Simulation summary

Formula & Symmetry & System & Functional & Result \\
\hline
N5 Sc1 Zr3 & Cmcm & - & PET-MAD, harmonic, on a structure that the potential relaxed and DFT didn't & upper edge divided by lower edge of the lowest-frequency gap in the phonon spectrum computed with a machine-learning force field (1 without a gap) 1; EZP (ML potential) 67.8 meV/atom; vibrational entropy at 298 K from a machine-learning potential 158.4 J/(mol K) \\
Ca4 Ni1 O5 & R-3m & - & PET-OMat, harmonic, on a structure that the potential relaxed and DFT didn't & upper edge divided by lower edge of the lowest-frequency gap in the phonon spectrum computed with a machine-learning force field (1 without a gap) 1; EZP (ML potential) 52.6 meV/atom; vibrational entropy at 298 K from a machine-learning potential 211 J/(mol K) \\
CuSn2SbTe4 & R3m & - & a learned potential, harmonic, on a structure that the potential relaxed and DFT didn't & upper edge divided by lower edge of the lowest-frequency gap in the phonon spectrum computed with a machine-learning force field (1 without a gap) 1; EZP (ML potential) 16.5 meV/atom; vibrational entropy at 298 K from a machine-learning potential 392.0 J/(mol K) \\
KH2S3 & P1 & - & a learned potential, harmonic, on a structure that the potential relaxed and DFT didn't & upper edge divided by lower edge of the lowest-frequency gap in the phonon spectrum computed with a machine-learning force field (1 without a gap) 1.04; EZP (ML potential) 94.5 meV/atom; vibrational entropy at 298 K from a machine-learning potential 181.8 J/(mol K) \\
In1 Sb4 Sc1 Sr3 & Pnnm & - & PET-MAD, harmonic, on a structure that the potential relaxed and DFT didn't & upper edge divided by lower edge of the lowest-frequency gap in the phonon spectrum computed with a machine-learning force field (1 without a gap) 1.04; EZP (ML potential) 20.5 meV/atom; vibrational entropy at 298 K from a machine-learning potential 389.7 J/(mol K) \\
Nb3 S2 & I4/mmm & - & a learned potential, harmonic, on a structure that the potential relaxed and DFT didn't & upper edge divided by lower edge of the lowest-frequency gap in the phonon spectrum computed with a machine-learning force field (1 without a gap) 1; EZP (ML potential) 40.1 meV/atom; vibrational entropy at 298 K from a machine-learning potential 136.0 J/(mol K) \\
Co2 Cu1 Ge1 Ta2 & Cmcm & element: Ge & a learned potential, harmonic, on a structure that the potential relaxed and DFT didn't & upper edge divided by lower edge of the lowest-frequency gap in the phonon spectrum computed with a machine-learning force field (1 without a gap) 1; EZP (ML potential) 32.2 meV/atom; vibrational entropy at 298 K from a machine-learning potential 196.8 J/(mol K); Ge-projected average phonon frequency ⟨ω⟩ (ML potential) 200 1/cm; MLIP-predicted per-axis RMS thermal displacement of Ge atoms at 298 K 0.067 angstrom \\
Ba4 Hf1 O6 & R-3c & - & a learned potential, harmonic, on a structure that the potential relaxed and DFT didn't & upper edge divided by lower edge of the lowest-frequency gap in the phonon spectrum computed with a machine-learning force field (1 without a gap) 1.08; EZP (ML potential) 43.9 meV/atom; vibrational entropy at 298 K from a machine-learning potential 319 J/(mol K) \\
Cd1 Cu3 Ni4 O48 V16 & C2 & element: Cd & a learned potential, harmonic, on a structure that the potential relaxed and DFT didn't & upper edge divided by lower edge of the lowest-frequency gap in the phonon spectrum computed with a machine-learning force field (1 without a gap) 1.02; EZP (ML potential) 73.6 meV/atom; vibrational entropy at 298 K from a machine-learning potential 1454 J/(mol K); Cd-projected average phonon frequency ⟨ω⟩ (ML potential) 123 1/cm \\
Ba2Hf2(O2)F10 & C2/m & - & a learned potential, harmonic, on a structure that the potential relaxed and DFT didn't & upper edge divided by lower edge of the lowest-frequency gap in the phonon spectrum computed with a machine-learning force field (1 without a gap) 1.04; EZP (ML potential) 51.3 meV/atom; vibrational entropy at 298 K from a machine-learning potential 411 J/(mol K) \\
Be1 O7 Pb2 Si2 & P-42₁m & - & a learned potential, harmonic, on a structure that the potential relaxed and DFT didn't & upper edge divided by lower edge of the lowest-frequency gap in the phonon spectrum computed with a machine-learning force field (1 without a gap) 1.14; EZP (ML potential) 81.9 meV/atom; vibrational entropy at 298 K from a machine-learning potential 234 J/(mol K) \\
Hf1 N4 Zn4 & C2/m & - & PET-OMat, harmonic, on a structure that the potential relaxed and DFT didn't & upper edge divided by lower edge of the lowest-frequency gap in the phonon spectrum computed with a machine-learning force field (1 without a gap) 1; EZP (ML potential) 54.4 meV/atom; vibrational entropy at 298 K from a machine-learning potential 237.6 J/(mol K) \\
HfMoO5 & P-1 & - & PET-MAD, harmonic, on a structure that the potential relaxed and DFT didn't & upper edge divided by lower edge of the lowest-frequency gap in the phonon spectrum computed with a machine-learning force field (1 without a gap) 1; EZP (ML potential) 70.1 meV/atom; vibrational entropy at 298 K from a machine-learning potential 135.8 J/(mol K) \\
H1 Rb1 S3 & P2₁ & - & a learned potential, harmonic, on a structure that the potential relaxed and DFT didn't & upper edge divided by lower edge of the lowest-frequency gap in the phonon spectrum computed with a machine-learning force field (1 without a gap) 1.08; EZP (ML potential) 72.3 meV/atom; vibrational entropy at 298 K from a machine-learning potential 162.5 J/(mol K) \\
O5 Y2 Zn2 & Pnma & - & PET-MAD, harmonic, on a structure that the potential relaxed and DFT didn't & upper edge divided by lower edge of the lowest-frequency gap in the phonon spectrum computed with a machine-learning force field (1 without a gap) 1.09; EZP (ML potential) 58.2 meV/atom; vibrational entropy at 298 K from a machine-learning potential 199.8 J/(mol K) \\
Ba23HgSb8(BO3)8 & P3m1 & - & a learned potential, harmonic, on a structure that the potential relaxed and DFT didn't & upper edge divided by lower edge of the lowest-frequency gap in the phonon spectrum computed with a machine-learning force field (1 without a gap) 1.98; EZP (ML potential) 59.0 meV/atom; vibrational entropy at 298 K from a machine-learning potential 1984 J/(mol K) \\